Compound  Space group  Method  net magnetization [Bohr magnetons per atom]
HgBrCl  Pnma  rev-vdW-DF2  0.00
LaCsTe2  R-3m  r2SCAN+rVV10  0.00